First-principles data

Task: estimate the HSE06 hybrid DFT result for MgCu2SiSe4 [Pmn21] (+4.5% biaxial strain in the (010) plane, other dimensions held).
Answer: calculated lowest direct bandgap 1.763 eV

Q: What does r2SCAN0 give for CdB<sub>2</sub>O<sub>4</sub> [I4/m, no. 87] (on the lattice of MgB2O4)?
A: The calculated lowest direct bandgap is 6.631 eV.